non-crystalline PTe9 by r²SCAN with HSE06's shift (remark: a learned potential made the glass) -> refractive index at a wavelength of 1550 nm 5.085
non-crystalline germanium-antimony-selenium-sulfur (22 at.% Ge, 13 at.% Sb, 21 at.% Se and 44 at.% S) by r²SCAN with HSE06's shift (remark: a learned potential made the glass) -> refractive index at a wavelength of 1550 nm 2.390
amorphous Sb18Ga8Te74 by r²SCAN with HSE06's shift (remark: a learned potential made the glass) -> refractive index at a wavelength of 1550 nm 4.762
amorphous Sb18Ge14Te51Se17 by r²SCAN with HSE06's shift (remark: a learned potential made the glass) -> refractive index at a wavelength of 1550 nm 4.200
non-crystalline germanium-phosphorus-selenium-sulfur (21 at.% Ge, 6 at.% P, 65 at.% Se and 8 at.% S) by r²SCAN with HSE06's shift (remark: a learned potential made the glass) -> refractive index at a wavelength of 1550 nm 2.426
non-crystalline antimony-phosphorus-tellurium (34 at.% Sb, 14 at.% P and 52 at.% Te) by r²SCAN with HSE06's shift (remark: a learned potential made the glass) -> refractive index at a wavelength of 1550 nm 4.937
non-crystalline germanium-antimony-tellurium (39 at.% Ge, 10 at.% Sb and 51 at.% Te) by r²SCAN with HSE06's shift (remark: a learned potential made the glass) -> refractive index at a wavelength of 1550 nm 5.062
non-crystalline germanium-tellurium (27 at.% Ge and 73 at.% Te) by r²SCAN with HSE06's shift (remark: a learned potential made the glass) -> refractive index at a wavelength of 1550 nm 4.299
amorphous As36In7Se57 by r²SCAN with HSE06's shift (remark: a learned potential made the glass) -> refractive index at a wavelength of 1550 nm 2.874
amorphous Sb25Si20Ge13Se42 by r²SCAN with HSE06's shift (remark: a learned potential made the glass) -> refractive index at a wavelength of 1550 nm 3.329
non-crystalline germanium-silicon-antimony-tellurium (21 at.% Ge, 6 at.% Si, 28 at.% Sb and 45 at.% Te) by r²SCAN with HSE06's shift (remark: a learned potential made the glass) -> refractive index at a wavelength of 1550 nm 4.732
non-crystalline germanium-arsenic-tellurium (23 at.% Ge, 37 at.% As and 40 at.% Te) by r²SCAN with HSE06's shift (remark: a learned potential made the glass) -> refractive index at a wavelength of 1550 nm 4.252
non-crystalline germanium-antimony-tellurium-selenium (38 at.% Ge, 16 at.% Sb, 34 at.% Te and 12 at.% Se) by r²SCAN with HSE06's shift (remark: a learned potential made the glass) -> refractive index at a wavelength of 1550 nm 4.768
non-crystalline silicon-arsenic-tellurium-selenium (23 at.% Si, 11 at.% As, 8 at.% Te and 58 at.% Se) by r²SCAN with HSE06's shift (remark: a learned potential made the glass) -> refractive index at a wavelength of 1550 nm 2.287